Simulation summary

rev-vdW-DF2 predicts that GaSe [P-6m2] has a total magnetic moment of 0.00 μB/formula unit.
BEEF-vdW gives cubic Fe₃Ge [Fm3̄m] a total magnetic moment per formula unit of 5.34 μB.
r2SCAN gives monoclinic S₅Sc₅Se [C2/m] a magnetic moment of 0.00 μB per formula unit.
HSE06 predicts that orthorhombic B₄HfO₈ [Pnma] has a magnetic moment of 0.00 μB/formula unit.
PBE gives rhombohedral CrFe₃O₆ [R3] (remark: other calculations of this phase find no net moment) a magnetic moment of 2.0 μB per formula unit.
r2SCAN gives monoclinic AuLaS₂ [P2₁/c] a net moment per formula unit of 0.00 μB.
PBE predicts that hexagonal MoReTe₄ [P6̄m2] has a net magnetisation of 0.06 μB per formula unit.
r2SCAN gives monoclinic Ca₅P₄V [P2₁/m] a net magnetic moment of 0.00 μB/formula unit.